DFT results

formula; space group; method; theoretical band-gap energy [eV]
CeBiO2Cl2; P4mm; HSE; 2.14